Simulation summary

LiInBr<sub>4</sub> (space group I-4) by r²SCAN+rVV10 -> total magnetization 0.00 μB per formula unit
SrGaTaO<sub>5</sub> (space group C2/c) by r2SCAN -> total magnetization 0.00 μB per formula unit
Li<sub>2</sub>RhBi (space group F-43m) by r2SCAN -> total magnetization 0.00 μB per formula unit
La<sub>3</sub>Pd<sub>2</sub>Al<sub>9</sub> (space group Imm2) by r2SCAN -> total magnetization 0.00 μB per formula unit
Ga12PoS11 (space group P321) by HSE06+D3 -> total magnetization 0.00 μB per formula unit
Ba<sub>2</sub>Y<sub>2</sub>S<sub>5</sub> (space group P2<sub>1</sub>/m) by r2SCAN -> total magnetization 0.00 μB per formula unit
Co<sub>2</sub>AgCu (space group P4mm) by HISS (remark: another spin order may be lower) -> total magnetization 4.18 μB per formula unit
Sr<sub>6</sub>CaTa<sub>4</sub>V<sub>2</sub>O<sub>21</sub> (space group C2) by r2SCAN -> total magnetization 0.00 μB per formula unit
ErPSe<sub>4</sub> (space group I4<sub>1</sub>/amd) by PBEsol (remark: another spin order may be lower) -> total magnetization 2.88 μB per formula unit
InGaTeO<sub>6</sub> (space group P312) by r2SCAN -> total magnetization 0.00 μB per formula unit
Tb6ScMg22 (space group R3m) by r2SCAN (remark: 4f moments left out) -> total magnetization 0.00 μB per formula unit
FeSb<sub>2</sub>O<sub>6</sub> (space group P4<sub>2</sub>/mnm) by r2SCAN (remark: the magnetic order is undecided) -> total magnetization 4.13 μB per formula unit
FePd6Ir (space group P4/mmm) by PBEsol (remark: another spin order may be lower) -> total magnetization 3.39 μB per formula unit
Ca3Ru4Ge4 (space group I-43m) by r2SCAN -> total magnetization 0.00 μB per formula unit
Pr2Ti2O5S2 (space group I4/mmm) by PBEsol+SOC (remark: other calculations of this phase find no net moment) -> total magnetization 3.84 μB per formula unit
Nb<sub>3</sub>CoFe<sub>2</sub> (space group P4/mmm) by PBEsol+SOC (remark: another spin order may be lower) -> total magnetization 3.53 μB per formula unit
WTiO<sub>4</sub> (space group P-4m2) by PBEsol -> total magnetization 0.33 μB per formula unit
Cs<sub>2</sub>AgAuCl<sub>6</sub> (space group I4/mmm) by optB86b-vdW -> total magnetization 0.00 μB per formula unit
Pd<sub>2</sub>PtSe<sub>2</sub>Br<sub>2</sub> (space group Immm) by r²SCAN+rVV10 -> total magnetization 0.00 μB per formula unit
FeCo3Pt (space group R3m) by r2SCAN -> total magnetization 9.29 μB per formula unit
Gd<sub>2</sub>SnI<sub>2</sub> (space group P-3m1) by r²SCAN+rVV10 -> total magnetization 0.00 μB per formula unit
Cs3Ag3Sb2 (space group R-3m) by r²SCAN+rVV10 -> total magnetization 0.00 μB per formula unit
ZrTi (space group Amm2) by r2SCAN -> total magnetization 0.00 μB per formula unit
Sc4AsS3 (space group R-3m) by r2SCAN -> total magnetization 0.00 μB per formula unit